LiHgB3O6 (C2/m) was studied in HSE, where its computed band gap equals 4.77 eV.

Hf4CN2 (I4/mmm) was studied in optB88-vdW, where its computed band gap equals 0.00 eV.

sodium trifluoroberyllate (P212121) was studied in HSE, where its computed band gap equals 9.63 eV.

GaNbCl7 (Immm) was studied in HSE, where its computed band gap equals 2.32 eV.

Ba4CuTa3O12 (Cm) was studied in r²SCAN, where its computed band gap equals 2.04 eV.

Within GGA-PBE, Tl2AgTiF6 (Fm-3m) is found to have a computed band gap of 0.00 eV.

GeSi3 (R3m) (+1.5% (0001) biaxial strain) was studied in HSE, where its computed band gap equals 1.08 eV.

Within DD-RSH-CAM with spin-orbit coupling, MgAl7P7Te (Pmc21) is found to have a computed band gap of 2.72 eV.